Simulation summary

Calculations on a (110)-oriented surface of GaVMn₂ (Fm3̄m) (GaVMn2 termination above GaVMn2) with DFT (r2SCAN) yield a moment within spheres of topmost atoms (Mn) of 3.77 μB and a moment within spheres of topmost atoms (V) of 2.25 μB.

Calculations on a (101)-oriented surface of Mn₂YGe₂ (I4/mmm) (Ge termination above Mn) with DFT (r2SCAN) yield a moment within spheres of topmost atoms (Mn) of 3.95 μB.

Calculations on the (010) surface of MnSiN2 (Pna21) (ending in N over MnSi) with DFT (r2SCAN) yield a moment within spheres of topmost atoms (Mn) of 3.81 μB.

With DFT (r2SCAN), we obtain for the (111) surface of CrIr3 (Pm-3m) (ending in CrIr3 over CrIr3) a moment within spheres of topmost atoms (Ir) of 0.40 μB and a moment within spheres of topmost atoms (Cr) of 2.97 μB.

Calculations on a (211)-oriented surface of In₂Y₃Ca (Pmma) (YIn termination above CaY) with DFT (r2SCAN) yield a moment within spheres of topmost atoms (Y) of 0.21 μB.

With r2SCAN+U, we obtain for a (010)-oriented surface of MnBaF₄ (Cmc2₁) (F termination above F and Ba) a moment within spheres of topmost atoms (Mn) of 4.16 μB.

Calculations on a (0001)-oriented surface of AlFe₂ (P3̄m1) (a half-occupied layer of Al termination above Fe) with DFT (r2SCAN) yield a moment within spheres of topmost atoms (Fe) of 2.76 μB.

With DFT (r2SCAN), we obtain for the (110) surface of FePt4 (I4/m) (ending in half a plane of Fe over Pt) a moment within spheres of topmost atoms (Fe) of 3.49 μB and a moment within spheres of topmost atoms (Pt) of 0.26 μB.